Computed values

compound & functional & remark & result & expt. \\
\hline
P63/mmc MoSe2(0001) on Pnma TaVO5(101) & r²SCAN+rVV10 with HSE06 band edges & - & valence band step from TaVO$_5$ to MoSe$_2$ 3.31 eV; conduction band step from TaVO$_5$ to MoSe$_2$ 1.21 eV & - \\
ditellurium pentoxide (100)/hexagonal boron nitride (0001) interface & r²SCAN+rVV10 with HSE06 band edges & - & valence band step from BN to Te$_2$O$_5$ -2.36 eV; conduction band step from BN to Te$_2$O$_5$ -4.54 eV & - \\
Zn$_3$Mo$_2$O$_9$ (10$\bar{2}$)/zinc diphosphide (001) interface & r²SCAN+rVV10 with HSE06 band edges & - & valence band step from ZnP$_2$ to Zn$_3$Mo$_2$O$_9$ -2.29 eV; conduction band step from ZnP$_2$ to Zn$_3$Mo$_2$O$_9$ -0.00795 eV & - \\
potassium magnesium fluoride (110)/zirconium oxysulfide (110) interface & r²SCAN+rVV10 with HSE06 band edges & - & valence band step from ZrOS to KMgF$_3$ -4.52 eV; conduction band step from ZrOS to KMgF$_3$ 1.79 eV & - \\
cubic cadmium selenide (110)/cadmium tin arsenide (110) interface & r²SCAN+rVV10 with dielectric-dependent hybrid r²SCAN band edges & not checked against measurements & valence band step from CdSnAs$_2$ to CdSe -1.03 eV; conduction band step from CdSnAs$_2$ to CdSe 0.53 eV & - \\
Pnma SrGd2O4(100) on I41/amd HfSiO4(100) & r²SCAN+rVV10 with HSE06 band edges & 4f levels left out & valence band step from HfSiO$_4$ to SrGd$_2$O$_4$ 1.32 eV; conduction band step from HfSiO$_4$ to SrGd$_2$O$_4$ -0.883 eV & - \\
lead fluoride (110)/silver selenate (011) interface & r²SCAN+rVV10 with HSE06 band edges & - & valence band step from Ag$_2$SeO$_4$ to PbF$_2$ -1.26 eV; conduction band step from Ag$_2$SeO$_4$ to PbF$_2$ 2.13 eV & - \\
Hg$_2$GeSe$_4$ (001)/YAG (100) interface & r²SCAN+rVV10 with HSE06 band edges & - & valence band step from Y$_3$Al$_5$O$_{12}$ to Hg$_2$GeSe$_4$ 2.38 eV; conduction band step from Y$_3$Al$_5$O$_{12}$ to Hg$_2$GeSe$_4$ -2.74 eV & - \\
copper(I) bromide (110)/InGaAs$_2$ (112) [zincblende (110)] interface & r²SCAN+rVV10 with HSE06 band edges & not checked against measurements & valence band step from InGaAs$_2$ to CuBr -0.59 eV; conduction band step from InGaAs$_2$ to CuBr 1.03 eV & - \\
ruthenium diarsenide (010)/trigonal silica (10$\bar{1}$0) interface & r²SCAN+rVV10 with HSE06 band edges & - & valence band step from SiO$_2$ to RuAs$_2$ 3.10 eV; conduction band step from SiO$_2$ to RuAs$_2$ -3.76 eV & - \\
tin dioxide (101)/monoclinic gallium oxide (100) interface & r²SCAN+rVV10 with HSE06 band edges & - & valence band step from Ga$_2$O$_3$ to SnO$_2$ 0.222 eV; conduction band step from Ga$_2$O$_3$ to SnO$_2$ -1.09 eV & - \\
sodium antimonide (10$\bar{1}$1)/calcium metaantimonate (10$\bar{1}$2) interface & r²SCAN+rVV10 with HSE06 band edges & - & valence band step from CaSb$_2$O$_6$ to Na$_3$Sb 4.54 eV; conduction band step from CaSb$_2$O$_6$ to Na$_3$Sb 0.63 eV & - \\
magnesium germanium nitride (010)/molybdenum diselenide (0001) interface & r²SCAN+rVV10 with HSE06 band edges & - & valence band step from MoSe$_2$ to MgGeN$_2$ -1.19 eV; conduction band step from MoSe$_2$ to MgGeN$_2$ 1.58 eV & - \\
P63/mmc MoTe2(0001) on F-43m YNiSb(110) & r²SCAN+rVV10 with HSE06 band edges & - & valence band step from YNiSb to MoTe$_2$ -0.74 eV; conduction band step from YNiSb to MoTe$_2$ 0.07 eV & - \\
P42/nmc HfO2(100) on F-43m TiPtSn(110) & r²SCAN+rVV10 with HSE06 band edges & - & valence band step from TiPtSn to HfO$_2$ -3.84 eV; conduction band step from TiPtSn to HfO$_2$ 1.26 eV & - \\
gallium phosphide (100)/copper niobium sulfide (100) interface, fit 2 & r²SCAN+rVV10 with HSE06 band edges & - & valence band step from Cu$_3$NbS$_4$ to GaP 1.42 eV; conduction band step from Cu$_3$NbS$_4$ to GaP 1.05 eV & - \\
sodium bromide (100)/silver iodide (100) interface & r²SCAN+rVV10 with HSE06 band edges & - & valence band step from AgI to NaBr -1.79 eV; conduction band step from AgI to NaBr 1.28 eV & - \\
F-43m GaP(100) on I-42d ZnSiAs2(100), fit 2 & HSE06 & not checked against measurements & valence band step from ZnSiAs$_2$ to GaP -0.36 eV; conduction band step from ZnSiAs$_2$ to GaP 0.17 eV & - \\
Pnma SnSe(100) on R-3c Al2O3(01-12), fit 2 & r²SCAN+rVV10 with HSE06 band edges & - & valence band step from Al$_2$O$_3$ to SnSe 3.67 eV; conduction band step from Al$_2$O$_3$ to SnSe -3.54 eV & - \\
yttrium nitride (100)/beryllium sulfide (100) interface & r²SCAN+rVV10 with HSE06 band edges & - & valence band step from BeS to YN 0.621 eV; conduction band step from BeS to YN -2.39 eV & - \\
monoclinic alumina (100)/magnesium tetraboride (001) interface & r²SCAN+rVV10 with HSE06 band edges & - & valence band step from MgB$_4$ to Al$_2$O$_3$ -5.51 eV; conduction band step from MgB$_4$ to Al$_2$O$_3$ 0.457 eV & - \\
strontium pyroniobate (010)/InGaAs$_2$ (100) [zincblende (110)] interface & r²SCAN+rVV10 with HSE06 band edges & - & valence band step from InGaAs$_2$ to Sr$_2$Nb$_2$O$_7$ -4.14 eV; conduction band step from InGaAs$_2$ to Sr$_2$Nb$_2$O$_7$ -0.65 eV & - \\
InGaP$_2$ (100) [zincblende (110)]/gallium arsenide (110) interface & r²SCAN+rVV10 & not checked against measurements & valence band step from GaAs to InGaP$_2$ -0.33 eV; conduction band step from GaAs to InGaP$_2$ 0.13 eV & the interface of Ga0.5In0.5P with GaAs: valence band offset 262 meV (GaAs's edge is the higher, film, lattice-matched, from band gap difference of 483 meV minus measured conduction band offset, infrared intersubband absorption), conduction band offset 221 meV (Ga0.5In0.5P's edge is the higher, film, lattice-matched, from well depth fitted to low-temperature absorption spectrum, infrared intersubband absorption) \\
cuprous oxide (110)/CaIn$_2$P$_2$ (10$\bar{1}$2) interface, fit 2 & r²SCAN+rVV10 with HSE06 band edges & - & valence band step from CaIn$_2$P$_2$ to Cu$_2$O -1.19 eV; conduction band step from CaIn$_2$P$_2$ to Cu$_2$O -0.379 eV & - \\